First-principles data

Formula, Space group, System, Functional, Dissolution energy of the dopant [eV], Dopant solution energy at the solubility limit [eV], ΔV per solute atom [Å3], Vacancy–solute binding energy Eb [eV]
Mo26Sb, Im-3m, dilute Sb solute, LDA, 0.61, 0.70, 3.5, 0.67